Computed values

Ta3WB4 (space group Amm2, orthorhombic); r2SCAN meta-GGA; bulk modulus 315 GPa
V2Au (space group C2/m, monoclinic); r2SCAN meta-GGA; log moment slope with log volume 5.68; hydrostatic bulk modulus 153 GPa
Ca2Ag3GaAl4 (space group P-4m2, tetragonal); r2SCAN meta-GGA; wavelength (dip in reflectance) 440 nm; reflectance (dip in reflectance) 50 %
NbP(103)/IrGe(001) interface; r²SCAN+rVV10; work of separation 2.16 J/m²; shortest distance across 2.31 Å; contact potential 0.229 eV